Within r²SCAN, Mo₆InS₈ Chevrel phase is found to have a density of 5.65 g/cm^3, an E_hull (compound itself excluded from the hull) of 13 meV atom⁻¹, an atomization energy per atom of 4.76 eV per atom and a DOS at the Fermi level of 0.48 per eV per atom. Within r2SCAN+rVV10, Li2H4TeO6 (C2/c) is found to have a density of 3.75 g/cm^3, an E_hull (compound itself excluded from the hull) of -12 meV atom⁻¹ and an atomization energy per atom of 3.91 eV per atom. Within r2SCAN+U, V₂MgCuO₆ (C2) is found to have a density of 4.39 g/cm^3 and an E_hull (compound itself excluded from the hull) of 42 meV atom⁻¹. Within r²SCAN, MnSe (manganese monoselenide) (Cmcm) (remark: not the ground state) is found to have a density of 5.378 g/cm^3, a ⟨dNN⟩ of 2.744 angstrom, an a-axis length of 3.863 angstrom, a unit cell dimension b of 6.686 angstrom, a length of lattice vector c of 6.404 angstrom and a mean distance between the manganese site and the 8 closest atoms of 2.859 angstrom. In experiments on MnSe (cubic, Fm-3m), the density is 5.59 g/cm³ (288 K). ZnMg₆C₃ (Ia-3) was studied in r²SCAN, where its density equals 2.54 g/cm^3, its E_hull (compound itself excluded from the hull) equals 474 meV atom⁻¹, its atomization energy per atom equals 3.01 eV per atom and its DOS at the Fermi level equals 0.10 per eV per atom. Within r²SCAN, Ca₂FeH₆ (dicalcium iron hexahydride) (Fm-3m) is found to have a density of 2.77 g/cm^3, an E_hull (compound itself excluded from the hull) of -157 meV atom⁻¹ and an atomization energy per atom of 3.14 eV per atom. MgS (F-43m) was studied in r2SCAN+rVV10, where its density equals 2.08 g/cm^3, its E_hull (compound itself excluded from the hull) equals 58 meV atom⁻¹ and its atomization energy per atom equals 4.09 eV per atom. When MgS (Fm-3m) is measured, the density is 2.68 g/cm³ (pycnometry) and the cohesive energy is 4 eV per atom (from formation heats). Within r2SCAN+D3(BJ), AuSeCl (P-1) is found to have a density of 6.545 g/cm^3, a ⟨dNN⟩ of 2.352 angstrom, an a-axis length of 5.484 angstrom, a unit cell dimension b of 5.658 angstrom, a length of lattice vector c of 5.898 angstrom and a mean distance between the selenium site and the 3 closest atoms of 2.431 angstrom. Within r²SCAN, amorphous W68Si32 (remark: a learned potential made the glass) is found to have a density of 14.7 g/cm^3. Within r²SCAN, BaZnO₂ (barium zinc oxide) (P3₁21) is found to have a density of 5.80 g/cm^3, an E_hull (compound itself excluded from the hull) of -11 meV atom⁻¹ and an atomization energy per atom of 4.56 eV per atom. Sr₁₃Si₁₄O (C2/m) was studied in r²SCAN, where its density equals 3.50 g/cm^3. Within r²SCAN, SnCu₆ (P6₃/m) is found to have a density of 9.20 g/cm^3, an E_hull (compound itself excluded from the hull) of 46 meV atom⁻¹, an atomization energy per atom of 3.76 eV per atom and a DOS at the Fermi level of 0.28 per eV per atom.